DFT results

Formula & Symmetry & Method & Electronic band gap (r2SCANh hybrid meta-GGA) [eV] & Offset of the lowest direct bandgap above the fundamental bandgap with the r2SCANh hybrid functional [eV] \\
\hline
Ni3Fe5AlCr3O15N & Cm & r²SCANh & 2.14 & 0.01 \\
AlVBO4 & Pnma & r²SCANh & 3.97 & 0.13 \\
LaCuO3 (lanthanum copper oxide) & R-3c, rhombohedral & r²SCANh & 1.47 & 0.51 \\
BeAlVO4 (beryllium aluminum vanadium oxide) & Pnma, orthorhombic & r²SCANh & 1.90 & 0.00 \\
TiZr7Fe8Ca12Si4O48 & P-1, triclinic & r²SCANh & 3.70 & 0.00 \\